Simulation summary

Formula & Symmetry & Theory & Result \\
\hline
BaAuIn$_{2}$ & Cmcm & r²SCAN & unit cell volume (Z = 4) 459.2 Å³ \\
TiSnO4 & Cmmm & r2SCAN+rVV10 & unit cell volume 134.2 Å³; number of atoms in the cell 12; volume per atom 11.18 Å³ \\
NbPt$_{6}$Ga & P4/mmm & LDA & volume of the conventional unit cell 118.1 Å³; number of atoms in the cell 8; volume per atom 14.76 Å³ \\
alpha-quartz SiO2 & P3221 & rigid-ion Morse (force field) & cell volume V 114.1 Å³; number of atoms in the cell 9; volume per atom 12.68 Å³ \\
LaMg$_{3}$Ga$_{2}$ & C2/m & r²SCAN & volume of the conventional unit cell (24 atoms) 550.3 Å³ \\
HfSnO$_{4}$ & C2/c & r²SCAN & unit cell volume 271.8 Å³; number of atoms in the cell 24; volume per atom 11.33 Å³ \\
cubic perovskite PbSnO$_{3}$ & Pm$\bar{3}$m & PBEsol & volume of the unit cell (5 atoms) 67.68 Å³ \\
NaAgLiRhH$_{6}$ & P3m1 & LDA & unit-cell volume 108.4 Å³; number of atoms in the cell 10 \\
Sc3Cu4Si4 & Immm & GAM & unit cell volume 316.4 Å³; number of formula units Z 2 \\
AgRhTe$_{2}$ & R$\bar{3}$m & r²SCAN & unit cell volume (hexagonal axes) 329.3 Å³; number of formula units Z 3; volume per atom 27.44 Å³ \\
TiCuAl & I4mm & PBEsol & cell volume (Z = 2) 84.57 Å³ \\
TiNiPd$_{6}$Te & I4/mmm & r²SCAN & unit cell volume (Z = 4) 561.2 Å³; volume per atom 15.59 Å³ \\